At the rev-vdW-DF2 level, Hf2NbTe6 [#12] shows a conventional cell volume of 528.3 Å³ and a number of formula units Z of 2.